| crystal | symmetry | case | functional | result |
|---|---|---|---|---|
| C20H18Br2O4 | #2 | - | r2SCAN+rVV10 | electric field gradient (EFG) Vzz at bromine nuclei 72.2 ×10²¹ V/m²; asymmetry parameter η of the Br EFG tensor 0.03; magnitude of CQ(Br) 539 MHz; max. NQR freq. (Br) 269 MHz |
| HgIn2HfBr6 | #1 | - | r2SCAN+rVV10 | hull distance 43 meV atom⁻¹; E_coh per atom 3.24 eV atom⁻¹; calculated density 5.78 g/cm³; formation energy with SOC -1.063 eV atom⁻¹ |
| SrCuScTe2S | #63 | holes | HSE06 with spin–orbit coupling | S (300 K, doping 1e+18 cm⁻³) 388 uV/K; S (300 K, doping 1e+19 cm⁻³) 204 uV/K; S (300 K, doping 1e+20 cm⁻³) 93 uV/K; S (300 K, doping 1e+21 cm⁻³) 23 uV/K |
| Pb3Sn2SeTe4 | #107 | +1.2% strain applied along the [100] axis | GGA-PBEsol | softest optical mode frequency at q = 0 (negative if unstable) -27.26 cm⁻¹ |